DFT results

Pd(PO4)(OH) [P-1, No. 2] / DFT-r2SCAN / E_hull 0.0 meV atom⁻¹ / E_coh per atom 4.38 eV per atom / theoretical density 4.35 g/cc
Rb2SiTe2S [P-1, No. 2] / r²SCAN+rVV10 / E_hull 10 meV atom⁻¹ / E_coh per atom 3.40 eV per atom / theoretical density 3.62 g/cc / formation energy with SOC -0.966 eV per atom
K3Ra2AmO6 [C2/m, No. 12] / DFT-r2SCAN / E_hull 0.0 meV atom⁻¹ / E_coh per atom 4.35 eV per atom / theoretical density 6.28 g/cc / formation energy with SOC -2.330 eV per atom
BaGaSbS4 [P21/m] / r²SCAN+rVV10 / E_hull 82 meV atom⁻¹ / E_coh per atom 4.04 eV per atom / theoretical density 4.04 g/cc / formation energy with SOC -1.126 eV per atom
Rb2Pa2Te5 [Cmce, No. 64] / r²SCAN+rVV10 / E_hull 0.0 meV atom⁻¹ / E_coh per atom 4.30 eV per atom / theoretical density 6.60 g/cc / formation energy with SOC -1.200 eV per atom
Tl9GdTe6 [I4/m] / r²SCAN+rVV10 / E_hull 0.0 meV atom⁻¹ / E_coh per atom 3.10 eV per atom / theoretical density 8.83 g/cc / formation energy with SOC -0.509 eV per atom
LiTiCoSi [F-43m, No. 216] / DFT-r2SCAN / E_hull 0.0 meV atom⁻¹ / E_coh per atom 4.50 eV per atom / theoretical density 5.08 g/cc
Y3Ag3ZrTe8 [R-3m, No. 166] / r²SCAN+rVV10 / E_hull 72 meV atom⁻¹ / E_coh per atom 4.24 eV per atom / theoretical density 6.26 g/cc / formation energy with SOC -0.997 eV per atom
InGeF3 [Cm] / r²SCAN+rVV10 / E_hull 231 meV atom⁻¹ / E_coh per atom 3.91 eV per atom / theoretical density 4.15 g/cc
C24H20O10S2 [P-1, No. 2] / r²SCAN+rVV10 / E_hull 244 meV atom⁻¹ / E_coh per atom 5.08 eV per atom / theoretical density 1.68 g/cc
Li4AgBr5 [P3m1] / r²SCAN+rVV10 / E_hull 29 meV atom⁻¹ / E_coh per atom 3.15 eV per atom / theoretical density 3.49 g/cc
C18H16O5 [P-1, No. 2] / r²SCAN+rVV10 / E_hull 249 meV atom⁻¹ / E_coh per atom 5.09 eV per atom / theoretical density 1.48 g/cc
TlMoCl5 [P-1, No. 2] / r²SCAN+U+rVV10 / E_hull 62 meV atom⁻¹ / theoretical density 4.39 g/cc / formation energy with SOC -1.088 eV per atom
C11H24BrNO2 [P-1, No. 2] / r²SCAN+rVV10 / E_hull 102 meV atom⁻¹ / E_coh per atom 4.21 eV per atom / theoretical density 1.42 g/cc
Rb2KUTe4 [P2/m, No. 10] / r²SCAN+rVV10 / E_hull 57 meV atom⁻¹ / E_coh per atom 3.44 eV per atom / theoretical density 4.92 g/cc / formation energy with SOC -1.130 eV per atom
MnC6O6N2H6S2F6 [P-1, No. 2] / r²SCAN+U+rVV10 / E_hull 286 meV atom⁻¹ / theoretical density 2.14 g/cc
TlRa2Cu2CmO7 [Pmm2, No. 25] / DFT-r2SCAN / E_hull 9 meV atom⁻¹ / E_coh per atom 4.74 eV per atom / theoretical density 9.48 g/cc / total magnetization 0.00 μB per formula unit / formation energy with SOC -1.924 eV per atom
Mo2Br8Cl [C2/m, No. 12] / r²SCAN+U+rVV10 / E_hull 175 meV atom⁻¹ / theoretical density 3.88 g/cc
CsRbBe2As2 [Cm, No. 8] / r²SCAN+rVV10 / E_hull 6 meV atom⁻¹ / E_coh per atom 3.15 eV per atom / theoretical density 3.91 g/cc
GdY(PO4)2 [I-4m2, No. 119] / DFT-r2SCAN / E_hull 2 meV atom⁻¹ / E_coh per atom 6.41 eV per atom / theoretical density 4.95 g/cc
Cu3Mn2F12·12H2O [P-1, No. 2] / r²SCAN+U / E_hull 0.0 meV atom⁻¹ / theoretical density 2.73 g/cc
V6O7F5 [P1, No. 1] / r²SCAN+U / E_hull 27 meV atom⁻¹ / theoretical density 4.39 g/cc
Li2PbPdCl8 [P-1, No. 2] / r²SCAN+rVV10 / E_hull 76 meV atom⁻¹ / E_coh per atom 3.05 eV per atom / theoretical density 3.63 g/cc / formation energy with SOC -1.249 eV per atom
Li2YScSe4 [P2/m, No. 10] / DFT-r2SCAN / E_hull 10 meV atom⁻¹ / E_coh per atom 4.56 eV per atom / theoretical density 4.39 g/cc